{"formula": "tetragonal CaSnS2F", "sg": "P4/nmm", "case": "T = 600 K", "xc": "r2SCAN+rVV10", "remark": "metallic, and in good metals electrons carry most of the heat; the lattice part leaves out scattering by electrons, so may be too high", "lattice thermal conductivity κL [W/m-K]": 2.1, "phonon thermal conductivity of the isotopically pure crystal [W/m-K]": 2.1, "phonon thermal conductivity for a grain size of 100 nm [W/m-K]": 1.9, "lattice contribution to the thermal diffusivity [mm²/s]": 1.0, "CV [MJ/(m³ K)]": 2.04, "anharmonic phonon line width in % of frequency (heat-capacity-weighted average)": 5.9}
{"formula": "orthorhombic Ti2GeSi3", "sg": "C2221", "case": "T = 600 K", "xc": "DFT-r2SCAN", "remark": "metallic, and in good metals electrons carry most of the heat; by r2SCAN, their part is 58 W/(m K) at 300 K; the lattice part leaves out scattering by electrons, so may be too high", "κph ∥ a [W/m-K]": 4.7, "lattice thermal conductivity along [010] [W/m-K]": 5.2, "lattice thermal conductivity κl in the c direction [W/m-K]": 6.4}
{"formula": "CrGe", "sg": "P213", "case": "at 300 K", "xc": "DFT-r2SCAN", "remark": "metallic, and in good metals electrons carry most of the heat; the lattice part leaves out scattering by electrons, so may be too high", "lattice thermal conductivity κL [W/m-K]": 3.9, "phonon thermal conductivity of the isotopically pure crystal [W/m-K]": 3.9, "phonon thermal conductivity for a grain size of 100 nm [W/m-K]": 2.7, "lattice contribution to the thermal diffusivity [mm²/s]": 1.5, "CV [MJ/(m³ K)]": 2.65, "anharmonic phonon line width in % of frequency (heat-capacity-weighted average)": 1.9}
{"formula": "orthorhombic Sr2Ge", "case": "T = 300 K", "xc": "DFT-r2SCAN", "κph ∥ a [W/m-K]": 1.2, "lattice thermal conductivity along [010] [W/m-K]": 1.2, "lattice thermal conductivity κl in the c direction [W/m-K]": 1.3}